DFT results

[hybrid DFT (HSE06)] simple cubic As: calculated band gap Eg = 0.0 eV [measured: As (grey amorphous): band gap 1.2 eV (300 K)]
[DD-RSH-CAM with spin-orbit coupling] Be2CuBS4 (Pmn21): calculated band gap Eg = 4.1 eV
[DFT (r2SCAN)] Hg4TeS3 (P-43m): atomic volume = 28 Å3/atom
[DFT (r2SCAN)] SnMo5V6 (Immm), 119Sn Mössbauer spectrum: Sn IS vs. CaSnO3 or SnO2 = 1.37 mm/s, Mössbauer quadrupole splitting of tin = -0.24 mm/s, principal component of the electric field gradient at the tin site = 2.92 ×10²¹ V/m², EFG asymmetry parameter η at the Sn site = 0.15
[DFT (r2SCAN)] Ni3Cu2Se8 (C2/m): atomic volume = 19 Å3/atom
[DFT (r2SCAN)] Zn2SrF6 (C2/m), (010) facet, film 8.0 angstroms in thickness: surface electron affinity = 2.5 eV
[DFT (r2SCAN)] SiC (P3m1) (remark: signs depend on the cell's orientation): piezoelectric charge constant (d15) = 0.1 pC/N, piezoelectric charge constant (d22) = 0.1 pC/N, piezoelectric charge constant (d31) = 0.0 pC/N, piezoelectric charge constant (d33) = 0.1 pC/N
[DFT (r2SCAN)] Ni4Ta4B3 (P-6m2), (11-20) facet, spin-paired calculation: work function Φ = 4.4 eV
[r²SCAN+rVV10] C18H38N4O7 (C2): bulk modulus = 13 GPa
[PBEsol+U] Eu2GeSe4 (P21): highest polar LO phonon frequency = 297 1/cm
[DFT (r2SCAN)] Zn2Na2O3 (P43212): shear modulus = 32.8 GPa, elastic modulus = 87.3 GPa, Poisson's ratio σ = 0.33, theoretical density = 4.21 g/cm3, hydrostatic bulk modulus = 86.9 GPa, A^U = 0.11
[DFT (PBEsol)] GaO (P41212), (001) facet, film 13.5 angstroms in thickness: work function Φ = 5.3 eV
[r²SCAN with HSE06 band edges] V2ZrCaO8 (I-4m2), H at an interstitial site (remark: further charges may be stable): trap level Et − Ev (0/1+) = 3.08 eV, trap depth Ec − Et (0/1+) = 0.90 eV
[r²SCAN with HSE06 band edges] AlLaO3 (Cmcm), Sm substitutional on La, 8e (0.33, 0, 0): PL FWHM (300 K, electron capture, initial charge +1) = 0.72 eV
[HSE06 + SOC] NbSiSb (P4/nmm), n-type carriers: Seebeck coefficient (1e+18 cm⁻³ doping, 300 K) = -9 μV/K, Seebeck coefficient (1e+19 cm⁻³ doping, 300 K) = -9 μV/K, Seebeck coefficient (1e+20 cm⁻³ doping, 300 K) = -9 μV/K
[DFT (r2SCAN)] BeZn4S5 (I-4m2), 600 K: frequency at 50% cumulative lattice thermal conductivity for 100 nm grains = 71 1/cm, frequency at 90% cumulative lattice thermal conductivity for 100 nm grains = 158 1/cm
[DFT (r2SCAN)] γ′-Co3Ta: density of electronic states g(E) within roughly 0.2 eV on either side of the Fermi level = 0.717 states/eV per atom, mean magnitude of the group velocity on the Fermi surface = 2.935 10⁵ m/s
[HSE06+D3(BJ)] PtSnS2Se2 (C2/m), uniaxial strain ε = +0.8% along [001]: calculated band gap Eg = 0.9 eV
[r²SCAN+rVV10] TaB2F8 (C2/m): lattice constant b = 4.848 Å, c = 5.245 Å, theoretical density = 4.027 g/cm3, average nearest-neighbor distance = 1.455 Å, ∠(a, c) of the conventional cell = 100.2 deg
[AM05] GaMoSb (I4mm): formation energy per atom = -0.1 eV/atom
[DFT (r2SCAN)] ZnAu3Cu4 (Immm): Fermi-level DOS including spin-orbit effects = 0.28 per eV per atom
[DFT (PBEsol)] HgCdSe2 (P-4m2), 2:2 superlattice: atomic volume = 29 Å3/atom
[hybrid DFT (HSE06)] tetragonal AgInSe2(101)/chalcopyrite AgGaTe2(101) heterointerface, coincidence cell 2 (remark: not checked against measurements): VBM of the film relative to the substrate = -0.61 eV, CBM of the film relative to the substrate = -0.79 eV
[r²SCAN+rVV10] hexagonal Mg(0001) on cubic BAs(110): minimum atom–atom distance between film and substrate = 2.37 Å, interface dipole potential step ΔV = -1.07 eV